Compound	Symmetry	Method	E(VB) − E(VB−1) [eV]
Cs3MoS3	C2/m	r2SCAN+rVV10	0.00
GaI2Cl	P-1	r2SCAN+rVV10	0.15
KNbO2F2	P21/m	DFT (r2SCAN)	0.00
Fr3PbHg2F9	P-3m1	DFT (r2SCAN)	1.45
C17H11Cl2N3O	P-1	r2SCAN+rVV10	0.02
AcTeF	P63/mmc	r2SCAN+rVV10	0.00
BaSrH2Cl2	P4mm	DFT (r2SCAN)	0.00
C10H8AgN3O2	P2/c	r2SCAN+rVV10	0.00
Fr2NaLuBr6	Fm-3m	r2SCAN+rVV10	0.00
alpha-CuAlCl4	-	DFT (r2SCAN)	0.00
SrAg2SnBr6	R-3	r2SCAN+rVV10	0.42
ordered PbSe0.25S0.75	R-3m	r2SCAN+rVV10	0.84